Calculated properties

According to r2SCAN+rVV10, tetragonal Ag<sub>2</sub>WS<sub>4</sub> (P-42m) has a valence-band hole effective mass within the ab plane of 0.58 m_0 and a c-axis hole effective mass of 3.0 m_0.
According to r2SCAN+rVV10, orthorhombic Ba<sub>4</sub>P<sub>2</sub>O (Cmce) has a crystallographic density D<sub>x</sub> of 4.74 g cm⁻³, a formation energy with respect to competing phases of -14 meV atom⁻¹ and an E<sub>coh</sub> per atom of 4.41 eV per atom.
At the r2SCAN + spin-orbit coupling level, valence-band holes in monoclinic Bi<sub>2</sub>ZnO<sub>4</sub> (C2/m) shows a largest ratio of power factor to scattering time at 300 K of 5.7 ×10¹⁰ W/(m K² s), a largest ratio of power factor to scattering time at 600 K of 18 ×10¹⁰ W/(m K² s) and a largest ratio of power factor to scattering time at 900 K of 27 ×10¹⁰ W/(m K² s).
At the r2SCAN level, orthorhombic Sr<sub>6</sub>MgAu (Amm2) shows a worst-axis ρ<sub>0λ</sub> of 46.1 ×10⁻¹⁶ Ω m².
According to r2SCAN+U, triclinic Ba<sub>2</sub>MgFe<sub>2</sub>B<sub>2</sub>P<sub>4</sub>O<sub>18</sub> (P-1) has a m<sub>e</sub>*[010] of 27 m_0.
According to r2SCAN+U, YUF6 (Fm-3m) has a formation energy per atom of -4.11 eV per atom.
According to r2SCAN+D3(BJ)-ATM, Ba2AlTaO6 (Fm-3m) has a lowest Γ-point phonon frequency excluding acoustic modes (imaginary reported as negative) of 142.1 cm^-1, an average high-frequency dielectric constant of 4.317, a directionally averaged long-wavelength refractive index of 2.078 and a n<sub>e</sub> − n<sub>o</sub> of 0.000.
According to SOGGA11, orthorhombic Sr<sub>2</sub>Ir<sub>4</sub>InSb<sub>3</sub> (C222) has an electronic DOS in a window of about ±0.4 eV centered on the Fermi energy of 0.551 states/eV per atom.
According to r2SCAN+rVV10, trigonal Mo<sub>2</sub>W<sub>2</sub>S<sub>5</sub>Te<sub>3</sub> (P3m1) (remark: doubtful: the gap is so narrow that the bands may be crossed or inverted) has a calculated band gap of 0.04 eV.
According to r2SCAN, tetragonal Ta<sub>2</sub>Mn<sub>5</sub>AlB<sub>2</sub> (P4/mbm) has a total magnetic moment per atom of 0.74 Bohr magnetons per atom.
According to r2SCAN, orthorhombic Zr<sub>2</sub>RhAu (Amm2) has a main component V<sub>zz</sub> of the EFG tensor at Rh of 5.83 ×10²¹ V/m² and an asymmetry parameter η of the Rh EFG tensor of 0.88.
According to HSE06, Se on Ge's site in Ge4SeS3 (P-1) (site 2i at 0.24 0.86 0.37) has a (0/2−) transition level above the valence band of 0.86 eV and a (0/2−) transition level below the conduction band of 0.78 eV.
According to HSE06, the (110) surface of Na2LiGaAs2 (Cmce) (ending in Na over As and Ga, from the bulk band edges) has a valence band maximum below the vacuum level of 4.33 eV.
According to HSE06 + spin-orbit coupling, n-type carriers in rhombohedral CaGa<sub>2</sub>As<sub>2</sub>O<sub>7</sub> (R32) has a Seebeck coefficient at 300 K and a carrier concentration of 1e+18 cm⁻³ of -655 μV K⁻¹, a Seebeck coefficient at 300 K and a carrier concentration of 1e+19 cm⁻³ of -457 μV K⁻¹, a Seebeck coefficient at 300 K and a carrier concentration of 1e+20 cm⁻³ of -259 μV K⁻¹ and a Seebeck coefficient at 300 K and a carrier concentration of 1e+21 cm⁻³ of -74 μV K⁻¹.
At the PBEsol level, rhombohedral LaBN<sub>2</sub> (R-3m) (biaxially strained by -2.25% in the (10-10) plane) shows a ΔE vs. the undeformed cell of 10.49 meV atom⁻¹ and an average of the two in-plane principal stresses (tension taken as positive) of -4.474 GPa.
According to r2SCAN, tetragonal HfZr<sub>2</sub>Si<sub>2</sub> (P4/mbm) has an interband contribution to ε<sub>2</sub> at 3 eV of 13 and an interband contribution to ε<sub>2</sub> at 5 eV of 12.
At the r2SCAN with HSE06 band edges level, WN on β-Ga2O3(100) (remark: this method failed its lab check) shows a Schottky barrier to the conduction band of -0.01 eV and a Schottky barrier to the valence band of 4.19 eV.
According to r2SCAN, hexagonal PtInGa (P-62m) has a small-sphere absorption in water over the 400–700 nm range of 19 μm²/μm³ and a small-sphere absorption in water over the 700–1350 nm range of 2.5 μm²/μm³.
At the r2SCAN + spin-orbit coupling level, electrons in Mg2SiO4 (P-3m1) shows a largest ratio of power factor to scattering time at 300 K of 2.7 ×10¹⁰ W/(m K² s), a largest ratio of power factor to scattering time at 600 K of 7.5 ×10¹⁰ W/(m K² s) and a largest ratio of power factor to scattering time at 900 K of 14 ×10¹⁰ W/(m K² s).
According to r2SCAN+U+rVV10, monoclinic C<sub>2</sub>H<sub>10</sub>Cr<sub>2</sub>N<sub>2</sub>O<sub>7</sub> (C2/c) has an electron effective mass m<sub>n</sub>* (density of states) of 12 m_0, an effective density of states for electrons at T = 300 K of 9.8e+20 cm⁻³, a splitting between the lowest and second-lowest conduction bands of 0.00 eV, an effective hole mass of 9.3 m_0, a m<sub>h</sub>* (DOS) of 9.6 m_0 and a valence band effective density of states N<sub>v</sub> at 300 K of 7.5e+20 cm⁻³.
According to r2SCAN, LiSr3Cd (Cmcm) has a λ at the reflectance dip of 480 nm and a minimum reflectance of the dip of 39 %.
At the r2SCAN level, orthorhombic CaRuZn<sub>3</sub> (Cmcm) shows a L* (CIELAB colour) of 80, a CIELAB a* of 0.00, a CIE 1976 b* coordinate of 0.00 and a chroma (C*<sub>ab</sub>) of 1.
At the r2SCAN level, cubic MgHfCo<sub>4</sub> (F-43m) shows a total magnetic moment per atom of 0.90 Bohr magnetons per atom.
At the r2SCAN level, ScSeS (C2/m) shows a shortest Se–Se bond length of 2.37 Å and a nearest-neighbour bond length d(Sc–S) of 2.58 Å.